[HSE06, as a correction to r2SCAN+rVV10] As1 Ga1(110) surface, atoms: as cut, against: water: surface HSE06 ionisation potential (IP) = 5.09 eV, surface HSE06 electron affinity = 3.64 eV [lab value: surface ionisation energy 5.47 eV (single crystal, (110) face, cleaved surface, photoelectric yield spectra), surface electron affinity 4.07 eV (single crystal, (110) face, photoelectric threshold minus gap)]
[r2SCAN+rVV10 with HSE06 band edges] Cu2 K1 Nb1 Se4 [Ama2, orthorhombic], antisite Nb on the Cu sublattice (NbCu), 4b position, fractional coordinates 0.25, 0.39, 0.25, optimal growth conditions for forming the defect: defect formation energy of the +2 charge state for EF at the valence band edge = 1.38 eV, defect formation energy of the +1 charge state for EF at the valence band edge = 1.55 eV, defect formation energy of the 0 charge state for EF at the valence band edge = 2.51 eV, defect formation energy of the -1 charge state for EF at the valence band edge = 4.32 eV
[DFT-r2SCAN] CaZrV2O8 [I-4m2]: strongest IR peak position = 770 cm-1, highest infrared intensity among the vibrational modes = 6308 km/mol, summed IR intensity ΣI_IR = 13958 km/mol, ωLO,max = 979 cm-1
[DFT-r2SCAN] Al6 Sc5 Y1 [Immm, orthorhombic]: stiffness matrix element C44 = 91.0 GPa, stiffness matrix element C55 = 11.3 GPa, stiffness matrix element C66 = 92.2 GPa
[DFT-PBEsol] Li1 Ta1 Te2 [P63/mmc, hexagonal]: average electron effective mass = 0.40 m₀
[DFT-PBEsol] Fe2 Mn1 Ti3 [P4/mmm, tetragonal], at p = 4 GPa (remark: without LO-TO splitting): highest phonon wavenumber at q = 0 (without LO–TO splitting) = 379 cm-1
[DFT-r2SCAN] Se1 Si3 Ti2 [Cmcm, orthorhombic]: E_f = -0.61 eV per atom
[DFT-r2SCAN] B2 Ca7 [P2/m, monoclinic]: E_f = -0.07 eV per atom